With HSE06, we obtain for ZrTiFe4 [P-3m1] a calculated VBM–CBM gap of 0.00 eV.

With TM, we obtain for BSiPN<sub>4</sub> [#146] a calculated VBM–CBM gap of 4.34 eV.

Calculations on Si4C3Ge [I-42m] (+1.6% uniaxial strain along [001], other dimensions held) with HSE06 yield a calculated VBM–CBM gap of 0.80 eV.

With HSE06, we obtain for Na<sub>4</sub>CrV<sub>3</sub>O<sub>8</sub> [#12] a calculated VBM–CBM gap of 2.49 eV.

With HSE06, we obtain for maricite-type sodium iron phosphate a calculated VBM–CBM gap of 3.92 eV.

Calculations on Na2CuAs [Cmcm] with HSE06 yield a calculated VBM–CBM gap of 1.34 eV.

Calculations on Rb2NaAsF6 [Fm-3m] with HSE06 yield a calculated VBM–CBM gap of 5.99 eV.

With HSE06, we obtain for TiCu2 [P4/nmm] a calculated VBM–CBM gap of 0.00 eV.

With HSE06, we obtain for NaSbO2 [C2/c] a calculated VBM–CBM gap of 2.32 eV.

With HSE06, we obtain for GaAs<sub>3</sub>O<sub>9</sub> [#9] a calculated VBM–CBM gap of 4.62 eV.

With LDA, we obtain for W<sub>6</sub>CoPtNi<sub>4</sub> [#38] ((100)-plane biaxial strain: -3%) a calculated VBM–CBM gap of 0.00 eV.

Calculations on TiVWFe5Co4 [P1] with PBEsol yield a calculated VBM–CBM gap of 0.00 eV.

Calculations on TiRh<sub>2</sub>Cu [#59] with r2SCAN yield a calculated VBM–CBM gap of 0.00 eV.

Calculations on Cd<sub>4</sub>Se<sub>3</sub>S [#31] with HSE06 yield a calculated VBM–CBM gap of 1.72 eV.

With M11, we obtain for K<sub>2</sub>HgSiSe<sub>4</sub> [#121] (uniaxial [001] strain of -2.4%) a calculated VBM–CBM gap of 7.19 eV.

Calculations on Cs<sub>3</sub>PuS<sub>3</sub> [#2] with HSE06 yield a calculated VBM–CBM gap of 2.56 eV.

With HSE06, we obtain for KLa2GaO5 [I4/mcm] a calculated VBM–CBM gap of 5.19 eV.

With HSE06, we obtain for Hf<sub>2</sub>N<sub>2</sub>Te [#164] a calculated VBM–CBM gap of 0.00 eV.

Calculations on Nb<sub>3</sub>VO<sub>8</sub> [#47] (under uniaxial strain of -2.4% in the [100] direction, other dimensions fixed) with PBEsol yield a calculated VBM–CBM gap of 0.00 eV.

Calculations on C12H15Cl2NO2S [Cc] with HSE06 yield a calculated VBM–CBM gap of 4.82 eV.

Calculations on IrV2S6 [P-1] with HSE06 yield a calculated VBM–CBM gap of 1.27 eV.

Calculations on GeSi<sub>2</sub>O<sub>6</sub> [#145] with HSE06 yield a calculated VBM–CBM gap of 6.57 eV.

Calculations on La<sub>2</sub>TaNbO<sub>8</sub> [#5] ((100)-plane biaxial strain: -0.8%) with SCAN yield a calculated VBM–CBM gap of 4.24 eV.

With r2SCAN+D3(BJ), we obtain for a sheet of TiBi [P4/nmm] (3 layers) a calculated VBM–CBM gap of 0.00 eV.

Calculations on TlAg<sub>2</sub>AlSe<sub>4</sub> [#82] with HSE06 yield a calculated VBM–CBM gap of 1.02 eV.

Calculations on BaAuAs<sub>2</sub> [#63] with HSE06 yield a calculated VBM–CBM gap of 0.00 eV.

With HSE06, we obtain for K2NiF4-type dicalcium silicate a calculated VBM–CBM gap of 6.12 eV.

With HSE06, we obtain for GaBAl<sub>3</sub>N<sub>5</sub> [#8] a calculated VBM–CBM gap of 4.28 eV.

With HSE06, we obtain for AcTc<sub>2</sub>O<sub>8</sub>I [#164] a calculated VBM–CBM gap of 2.29 eV.

Calculations on Cs2RuF8 [C2/m] with HSE06 yield a calculated VBM–CBM gap of 3.42 eV.

With HSE06, we obtain for AgSBr<sub>3</sub> [#2] a calculated VBM–CBM gap of 0.00 eV.

With r2SCAN, we obtain for CoHC<sub>5</sub>O<sub>4</sub> [#12] a calculated VBM–CBM gap of 1.14 eV.